Computed values

r2SCAN + spin-orbit coupling run on Cr₂MgSrO₈ (P3̄m1, #164), conduction-band electrons (remark: The electrons are so heavy that they may hop rather than move in bands, which the calculation assumes) finished: Seebeck coefficient at 900 K and a carrier concentration of 1e+18 cm⁻³ = -867 μV K⁻¹, Seebeck coefficient at 900 K and a carrier concentration of 1e+19 cm⁻³ = -669 μV K⁻¹, Seebeck coefficient at 900 K and a carrier concentration of 1e+20 cm⁻³ = -470 μV K⁻¹, Seebeck coefficient at 900 K and a carrier concentration of 1e+21 cm⁻³ = -271 μV K⁻¹
HSE06 + spin-orbit coupling run on Cs4CdSb2Cl12 (R-3m), electrons finished: Seebeck coefficient at 900 K and a carrier concentration of 1e+18 cm⁻³ = -632 μV K⁻¹, Seebeck coefficient at 900 K and a carrier concentration of 1e+19 cm⁻³ = -433 μV K⁻¹, Seebeck coefficient at 900 K and a carrier concentration of 1e+20 cm⁻³ = -237 μV K⁻¹, Seebeck coefficient at 900 K and a carrier concentration of 1e+21 cm⁻³ = -42 μV K⁻¹
r2SCAN + spin-orbit coupling run on aluminium arsenite (R3̄, #148), holes finished: Seebeck coefficient at 900 K and a carrier concentration of 1e+18 cm⁻³ = 693 μV K⁻¹, Seebeck coefficient at 900 K and a carrier concentration of 1e+19 cm⁻³ = 495 μV K⁻¹, Seebeck coefficient at 900 K and a carrier concentration of 1e+20 cm⁻³ = 300 μV K⁻¹, Seebeck coefficient at 900 K and a carrier concentration of 1e+21 cm⁻³ = 129 μV K⁻¹
r2SCAN + spin-orbit coupling run on kermesite (antimony oxysulfide), holes finished: Seebeck coefficient at 900 K and a carrier concentration of 1e+18 cm⁻³ = 680 μV K⁻¹, Seebeck coefficient at 900 K and a carrier concentration of 1e+19 cm⁻³ = 486 μV K⁻¹, Seebeck coefficient at 900 K and a carrier concentration of 1e+20 cm⁻³ = 289 μV K⁻¹, Seebeck coefficient at 900 K and a carrier concentration of 1e+21 cm⁻³ = 110 μV K⁻¹
r2SCAN + spin-orbit coupling run on BaLa2O4 (Pnma), holes finished: Seebeck coefficient at 900 K and a carrier concentration of 1e+18 cm⁻³ = 831 μV K⁻¹, Seebeck coefficient at 900 K and a carrier concentration of 1e+19 cm⁻³ = 632 μV K⁻¹, Seebeck coefficient at 900 K and a carrier concentration of 1e+20 cm⁻³ = 434 μV K⁻¹, Seebeck coefficient at 900 K and a carrier concentration of 1e+21 cm⁻³ = 239 μV K⁻¹
HSE06 + spin-orbit coupling run on ordered Mg₀.₅Cd₀.₅Se₀.₅S₀.₅ (P3m1, #156), holes finished: Seebeck coefficient at 900 K and a carrier concentration of 1e+18 cm⁻³ = 647 μV K⁻¹, Seebeck coefficient at 900 K and a carrier concentration of 1e+19 cm⁻³ = 449 μV K⁻¹, Seebeck coefficient at 900 K and a carrier concentration of 1e+20 cm⁻³ = 259 μV K⁻¹, Seebeck coefficient at 900 K and a carrier concentration of 1e+21 cm⁻³ = 116 μV K⁻¹
r2SCAN + spin-orbit coupling run on Bi2MgSe4 (R-3m), electrons (remark: The undoped crystal's own electrons and holes change the coefficient by 10 μV/K or more up to 10¹⁸ per cm³ at 600 K and up to 10¹⁹ at 900 K, and the second set's often at heavier doping and lower temperature too. Those values hang on the gap, and on giving electrons and holes the same relaxation time. r2SCAN usually makes a gap too narrow. HSE06 gives these bands a gap of 0.51 eV) finished: Seebeck coefficient at 900 K and a carrier concentration of 1e+18 cm⁻³ = -156 μV K⁻¹, Seebeck coefficient at 900 K and a carrier concentration of 1e+19 cm⁻³ = -245 μV K⁻¹, Seebeck coefficient at 900 K and a carrier concentration of 1e+20 cm⁻³ = -123 μV K⁻¹
HSE06 + spin-orbit coupling run on Ta₂Ba₂O₇ (C2/m, #12), conduction-band electrons finished: Seebeck coefficient at 900 K and a carrier concentration of 1e+18 cm⁻³ = -556 μV K⁻¹, Seebeck coefficient at 900 K and a carrier concentration of 1e+19 cm⁻³ = -359 μV K⁻¹, Seebeck coefficient at 900 K and a carrier concentration of 1e+20 cm⁻³ = -173 μV K⁻¹